Calculated properties

Calculations on O8Ru2TaV (Imm2, No. 44) (+1.2% (010) biaxial strain) with r²SCAN yield a computed band gap of 0.00 eV.
With HSE, we obtain for U2V2O11 (P21/c) a computed band gap of 4.21 eV.
With r²SCAN, we obtain for Co4NiPd (P-6m2, No. 187) a computed band gap of 0.00 eV.
With GGA-PBEsol, we obtain for CdCu2S4Sn (Fmm2, No. 42) (remark: doubtful: it relaxed to a cell whose proportions differ from the given one's by over 8%) a computed band gap of 0.00 eV. Measurements on CdCu2S4Sn (tetragonal, I-42m) find a band gap of 1.39 eV.